Q: What does r2SCAN+rVV10 give for aluminum telluride (Al2Te5) in Cmc2_1?
A: The volume per atom is 33 Å³ per atom.

Q: What does r2SCAN give for the Ca-Pd-Ag compound Ca4Pd2Ag in Cm?
A: The volume per atom is 27 Å³ per atom.

Task: estimate the r2SCAN+rVV10 result for half-Heusler LiGaSn.
Answer: volume per atom 21 Å³ per atom

Task: estimate the r2SCAN+rVV10 result for the Y-Ru compound Y2Ru in I4/mmm.
Answer: volume per atom 25 Å³ per atom

Task: estimate the r2SCAN result for tungsten iridium boride (WIrB4) in P-6m2.
Answer: volume per atom 9 Å³ per atom

Task: estimate the r2SCAN result for calcium peroxide in Pa-3.
Answer: volume per atom 13 Å³ per atom

Q: What does r2SCAN give for yttrium oxycarbonate in Ama2?
A: The volume per atom is 12 Å³ per atom.

Q: What does HSE06 give for NbRuIrMo in Pmmm?
A: The volume per atom is 15 Å³ per atom.